Computed values

According to LDA, Na2YScS4 (P2/m) has a conventional cell volume of 160.5 Å³ and a number of formula units Z of 1.